| crystal | space group | lab value | method | remark | result |
|---|---|---|---|---|---|
| scandium zirconium nitride (Sc2Zr3N4) | P-3m1 | - | rSCAN | - | formation energy -1.90 eV/atom |
| layered double perovskite La2CuSnO6 | - | - | r2SCAN | - | rms displacement along one axis at 0 K (La) 0.034 Å; rms displacement along one axis at 0 K (Cu) 0.040 Å; rms displacement along one axis at 0 K (Sn) 0.030 Å; rms displacement along one axis at 0 K (O) 0.059 Å |
| niobium oxide (NbO) | P4/nmm | NbO (Pm-3m): formation enthalpy = -405.8 kJ/mol, or -2.103 eV/atom (298 K) | HSE06 | doubtful: it includes the strain energy of another functional's geometry | formation energy -1.80 eV/atom |
| barium magnesium silicide (BaMg5Si2) | Immm | - | r2SCAN | - | plasma frequency 1.87 eV; rms Fermi velocity 3.64 ×10⁵ m/s; resistivity times mean free path 56.1 ×10⁻¹⁶ Ω m²; lowest plasma frequency 1.57 eV; highest plasma frequency 2.03 eV; resistivity times mean free path along best axis 45.2 ×10⁻¹⁶ Ω m² |